| Formula | Symmetry | Functional | Remark | Result |
|---|---|---|---|---|
| GdRu4B4 | I41/acd | DFT (r2SCAN) | - | unit cell volume 836.6 Å³; number of atoms in the cell 72 |
| BiGeVO6 | P312 | r2SCAN+rVV10 | - | unit cell volume (Z = 1) 105.8 Å³ |
| SrIr2Ge2 | I4/mmm | DFT (PBEsol) | - | unit cell volume (10 atoms) 186.0 Å³ |
| CaAuMg2Ga | Fmm2 | PET-MAD-S 1.6 (machine-learned potential) | - | unit cell volume (20 atoms) 451.3 Å³ |
| CoAsS | Pmn21 | PET-OMat-S (machine-learned potential) | - | unit cell volume 89.72 Å³; number of formula units Z 2 |
| In2S | P21/m | hybrid DFT (HSE06) | - | unit cell volume (6 atoms) 149.5 Å³ |
| CsMg6Al5Te14 | P1 | r2SCANh | - | unit cell volume 888.7 Å³; number of formula units Z 1; volume per atom 34.18 Å³ |
| NaNO2 | Imm2 | revPBE | - | unit cell volume (Z = 2) 122.2 Å³ |
| ScCuS2 | R-3m | DFT (r2SCAN) | - | unit cell volume (hexagonal axes, Z = 3) 260.8 Å³; volume per atom 21.73 Å³ |
| Cs2LiFeCl6 | Fm-3m | TPSS | not the ground state | unit cell volume 1067 Å³; number of atoms in the cell 40 |
| O3-NaTiO2 | R-3m | r2SCAN+U | - | unit cell volume (hexagonal axes, 12 atoms) 132.5 Å³ |
| Co2PtSi2 | P4/mbm | MACE-MPA-0 (machine-learned potential) | - | unit cell volume 118.7 Å³; number of atoms in the cell 10 |
| BAlN2 | P3m1 | DFT (LDA) | - | unit cell volume (4 atoms) 31.87 Å³ |
| gamma′-Fe4C | Pm-3m | DFT (PBE) | - | unit cell volume (5 atoms) 53.36 Å³; volume per atom 10.67 Å³ |
| InScSeTe2 | R-3m | rVV10 | - | unit cell volume (hexagonal axes, 30 atoms) 893.9 Å³ |
| LuFeB4 | Pbam | DFT (r2SCAN) | - | unit cell volume (Z = 4) 219.8 Å³ |
| SnGeO4 | Cc | MACE-MPA-0 (machine-learned potential) | - | unit cell volume (24 atoms) 562.5 Å³; volume per atom 23.44 Å³ |
| Na6LiCd | C2/m | DFT (r2SCAN) | - | unit cell volume 508.6 Å³; number of formula units Z 2; volume per atom 31.79 Å³ |
| SrNi4Si | Pnma | DFT (r2SCAN) | - | unit cell volume (24 atoms) 360.5 Å³ |
| ScRhAu2 | P4/mmm | AM05 | - | unit cell volume 64.71 Å³; number of atoms in the cell 4 |
| AlHf4N4 | I4/m | MACE-MPA-0 (machine-learned potential) | - | unit cell volume (Z = 2) 221.8 Å³ |
| Cu2FeBr4 | I-42m | hybrid DFT (HSE06) | - | unit cell volume (14 atoms) 381.4 Å³; volume per atom 27.24 Å³ |
| La5Ag2In | I4/mcm | DFT (r2SCAN) | - | unit cell volume 1006 Å³; number of atoms in the cell 32 |
| MgCdZn2O4 | Pm | DFT (PBE) | - | unit cell volume 107.6 Å³; number of atoms in the cell 8 |